DFT results

calcium difluoride in P-62m, #189 | GGA-PBE | magnetic moment 0.00 μ_B/atom